{"formula": "AgBrCsF", "sg": "P6_3mc", "xc": "r2SCAN+rVV10", "2p-projected electron count per F site in the occupied bands": 5.8, "occupied F 2p band center relative to the valence band maximum [eV]": -2.35}
{"formula": "Br4C6O6Ru2", "sg": "C2/m", "xc": "HSE06+D3(BJ)", "calculated energy band gap [eV]": 3.5}
{"formula": "Li6Np2O7", "sg": "P-1", "xc": "DFT-r2SCAN", "Np-projected spin moment magnitude from a calculation with spin-orbit coupling [μB]": 2.39}
{"formula": "Nb2CS MAX phase", "sg": "P63/mmc", "xc": "DFT-r2SCAN", "Nb-projected mean phonon frequency [cm-1]": 173, "C-projected mean phonon frequency [cm-1]": 554, "S-projected mean phonon frequency [cm-1]": 283}
{"formula": "AsSb3Sn", "sg": "Cc", "xc": "r2SCAN+rVV10", "tin electric field gradient (Vzz) [×10²¹ V/m²]": -3.50, "η of the EFG at Sn": 0.25, "arsenic electric field gradient (Vzz) [×10²¹ V/m²]": -8.20, "η of the EFG at As": 0.43, "As quadrupolar coupling constant CQ (absolute value) [MHz]": 61.7, "highest pure quadrupole resonance frequency of arsenic [MHz]": 31.8}
{"formula": "F12FeMn3Sn2", "sg": "C2", "xc": "PBE0", "calculated energy band gap [eV]": 4.2}
{"formula": "CuLuTe4Zn2", "sg": "R3m", "case": "carriers: electrons", "xc": "HSE06 with spin-orbit coupling where it matters", "effective mass of electrons [m₀]": 0.46}
{"formula": "BiSe4Tl2Y", "sg": "P2/m", "xc": "r2SCAN shifted to the HSE06 gap + SOC", "calculated onset energy in excess of the band gap Eg [eV]": 0.65, "direct absorption onset at α = 10 μm⁻¹ [eV]": 1.65, "α at 589 nm (direct transitions only) [per μm]": 23, "ideal PCE at 0.5 μm absorber thickness (direct transitions only) [%]": 5.6}